DFT results

Compound; Symmetry; Functional; Result
L12 MnNi3; Pm-3m; revTPSS; conventional cell volume (4 atoms) 43.31 Å³
F7SrTa; P21/m; PET-MAD-S 1.6+D3(BJ) (machine-learned potential); "cell volume V 232.1 Å³; number of atoms in the cell 18; volume per atom 12.90 Å³"
MoNbS5Zr; Pc; r²SCAN+rVV10; "conventional cell volume 598.1 Å³; number of atoms in the cell 32; volume per atom 18.69 Å³"
La4Pd3Zn; Pmm2; r2SCAN meta-GGA; cell volume (8 atoms) 209.3 Å³